DFT results

With r²SCAN, we obtain for monoclinic Rb2Ti4O9 [C2/m] a highest polar longitudinal frequency of 941 cm-1.
Calculations on LaP2 [Cc] with r²SCAN yield a highest polar longitudinal frequency of 445 cm-1.
With r²SCAN, we obtain for Na3AsS3 [P213] a highest polar longitudinal frequency of 377 cm-1.
With r2SCAN and r2SCAN+rVV10, we obtain for trigonal SrAg2TeSe [P3m1] a highest polar longitudinal frequency of 178 cm-1.
With r2SCAN+U and HSE06, we obtain for tetragonal NiMnTeO6 [P4_2nm] a highest polar longitudinal frequency of 774 cm-1.
With r²SCAN, we obtain for rhombohedral Ag3Sc3ZrS8 [R-3m] a highest polar longitudinal frequency of 357 cm-1.